Computed values

Na4WSe4S in P-1 | DFT (r2SCAN) | conventional cell volume: 572.8 Å³ | number of formula units Z: 2
SrTiO3 in R3m | DFT (PBE) | unit cell volume (hexagonal axes): 185.1 Å³ | number of formula units Z: 3
MoSi2-type OsAl2 | r²SCANh | unit cell volume (6 atoms): 82.26 Å³
ZrSiN2O in Cm | MACE-MPA-0 (machine-learned potential) | unit cell volume (Z = 4): 295.8 Å³ | volume per atom: 14.79 Å³
LiAu2Ga2 in P-3m1 | r²SCAN+rVV10 | unit-cell volume: 85.80 Å³ | number of formula units Z: 1
NbCr2C2N in Amm2 | hybrid DFT (HSE06) | conventional cell volume: 107.4 Å³ | number of formula units Z: 2 | volume per atom: 8.946 Å³
CaSnTe2 in Pm | r²SCAN+rVV10 | cell volume: 128.6 Å³ | number of atoms in the cell: 4
ZrW4Al in P4/nmm | DFT (r2SCAN) | cell volume V: 203.6 Å³ | number of atoms in the cell: 12 | volume per atom: 16.97 Å³
Sn5Bi6 in R-3m | DFT (r2SCAN) | unit cell volume (hexagonal axes): 1051 Å³ | number of atoms in the cell: 33
ScInAlGaN4 in Cm | DFT (PBEsol) | unit cell volume (16 atoms): 167.9 Å³
TiIrSi in P-62m | DFT (r2SCAN) | volume of the conventional unit cell (Z = 3): 129.8 Å³
SiGe3S4Se4 in P1 | PET-OMAD-S+D3(BJ) (machine-learned potential) | unit cell volume: 271.3 Å³ | number of formula units Z: 1
KZrTe2 in R3m | DFT (r2SCAN) | unit cell volume (hexagonal axes): 379.8 Å³ | number of atoms in the cell: 12 | volume per atom: 31.65 Å³
NaCaSiO3(OH) in P21 | DFT (r2SCAN) | unit cell volume (16 atoms): 185.4 Å³
chalcopyrite CuAlSe2 | DFT (r2SCAN) | unit cell volume: 345.0 Å³ | number of atoms in the cell: 16 | volume per atom: 21.56 Å³
CuC2N2S2 in P-1 | DFT-LDA | unit cell volume (Z = 1): 109.2 Å³
WN2 in P63/mmc | PET-OMat-S (machine-learned potential) | volume of the unit cell: 58.31 Å³ | number of atoms in the cell: 6
Ag3PO4 in P-43n | DFT (r2SCAN) | unit cell volume: 217.9 Å³ | number of formula units Z: 2
Zn3PrBi2 in P-3m1 | DFT (PBEsol) | cell volume V (6 atoms): 134.5 Å³
Ag2Tl in Cm | BEEF-vdW | cell volume V (Z = 4): 279.5 Å³
HgF in I4/mmm | r²SCAN+rVV10 | conventional cell volume: 142.2 Å³ | number of atoms in the cell: 8 | volume per atom: 17.77 Å³
Fr2AgCl6 in Fm-3m | DFT (r2SCAN) | cell volume: 1124 Å³ | number of formula units Z: 4
MgGeF6 in P-31c | PET-MAD-S 1.6 (machine-learned potential) | unit-cell volume: 180.4 Å³ | number of formula units Z: 2
TaCo2 in Fd-3m | PET-OMat-S (machine-learned potential) | conventional cell volume (Z = 8): 303.1 Å³
BaPbTi2O6 in Amm2 | WC | volume of the unit cell: 252.3 Å³ | number of formula units Z: 2 | volume per atom: 12.62 Å³
GaAl2P2N in Imm2 | DFT (r2SCAN) | conventional cell volume (Z = 2): 201.1 Å³
K5ClI4 in Immm | DFT (r2SCAN) | unit cell volume: 837.6 Å³ | number of formula units Z: 2
RbC in Immm | DFT (PBEsol) | unit cell volume (8 atoms): 234.2 Å³
delta-Sb2Te | HSE06+D3(BJ) | unit cell volume: 266.3 Å³ | number of formula units Z: 3
Ti2VC3 in Immm | GFN1-xTB (tight binding) | cell volume V: 110.5 Å³ | number of atoms in the cell: 12 | volume per atom: 9.212 Å³
Cs2YbBrCl3 in I4mm | r²SCAN+rVV10 | cell volume: 499.1 Å³ | number of atoms in the cell: 14
Cr2Pt2SnSb in R3m | DFT (PBEsol) (remark: not the ground state) | volume of the conventional unit cell (hexagonal axes, 18 atoms): 343.5 Å³ | volume per atom: 19.08 Å³